First-principles data

crystal & symmetry & case & theory & result \\
\hline
2H-tungsten diselenide & - & Cl-Mo pair (Cl(Se)–Mo(W)) & r²SCAN & lowest total energy found for defects 4.14 Å apart minus that of the nearest pair in the +1 charge state 0.04 eV; lowest total energy found for defects 4.81 Å apart minus that of the nearest pair in the +1 charge state 0.04 eV; lowest total energy found for defects 5.28 Å apart minus that of the nearest pair in the +1 charge state 0.04 eV \\
ZrSiO4 & I41/amd & F on O's site next to P on Si's site & r²SCAN & lowest total energy found for defects 3.32 Å apart minus that of the nearest pair in the +2 charge state -0.90 eV; lowest total energy found for defects 3.56 Å apart minus that of the nearest pair in the +2 charge state -0.92 eV; lowest total energy found for defects 4.01 Å apart minus that of the nearest pair in the +2 charge state -0.86 eV; lowest total energy found for defects 4.36 Å apart minus that of the nearest pair in the +2 charge state -0.96 eV \\
C-type yttrium oxide & - & Ge-Hf pair (Ge(Y)–Hf(Y)) & r²SCAN & lowest total energy found for defects 5.31 Å apart minus that of the nearest pair in the +2 charge state 0.12 eV; lowest total energy found for defects 5.35 Å apart minus that of the nearest pair in the +2 charge state 0.08 eV \\
ceria (CeO2) & Fm-3m & Sc-vacancy pair (Sc(Ce)–V(O)) & r²SCAN & lowest total energy found for defects 4.51 Å apart minus that of the nearest pair in the +1 charge state 0.57 eV \\
monoclinic hafnium oxide & P21/c & In-Zr pair (In(Hf)–Zr(Hf)) & r²SCAN & lowest total energy found for defects 4.54 Å apart minus that of the nearest pair in the -1 charge state 0.01 eV \\
4H-silicon carbide & - & B-Sc pair (B(Si)–Sc(Si)) & r²SCAN & lowest total energy found for defects 4.36 Å apart minus that of the nearest pair in the -2 charge state -0.07 eV \\